## RuNiCaSi2 in I-4m2, tetragonal
r²SCAN results
remark: metallic, and in good metals electrons carry most of the heat
electronic thermal conductivity by Wiedemann Franz at 300 K: 55 W/(m K)
bulk over shear modulus: 1.50
longitudinal sound speed: 6.61 km/s
transverse sound speed: 3.93 km/s
mean sound speed: 4.35 km/s
Debye temperature: 515 K
minimum lattice thermal conductivity: 1.3 W/(m K)

## Zr3Sc5N8 in R-3m, rhombohedral
r²SCAN results
remark: metallic, and in good metals electrons carry most of the heat
electronic thermal conductivity by Wiedemann Franz at 300 K: 62 W/(m K)
bulk over shear modulus: 1.33
longitudinal sound speed: 9.21 km/s
transverse sound speed: 5.64 km/s
mean sound speed: 6.22 km/s
Debye temperature: 818 K
minimum lattice thermal conductivity: 2.2 W/(m K)